Calculated properties

Formula, Space group, Theory, Remark, Net moment per formula unit [μB]
marcasite-type RuN2, -, r2SCAN, -, 0.00
PtFe2, P-3m1, PBEsol, another spin order may be lower, 5.78
Ni2VSb, Fm-3m, WC, another spin order may be lower, 1.61
NiCs2H6, P-3m1, r2SCAN+rVV10, -, 0.00
Ti2Zn2Sr6BaLiN9, P4/nmm, r2SCAN, -, 0.00
SnPtMg, F-43m, r2SCAN, -, 0.00
Sn2ZnSe5, P-1, r2SCAN+rVV10, -, 0.00
AgSrTeF, P4/nmm, r2SCANh, -, 0.00